Mg3Ni2In2 (space group R-3m) was studied in r2SCAN+rVV10, where its average DOS within approximately ±0.2 eV of the Fermi level equals 0.314 states/eV per atom.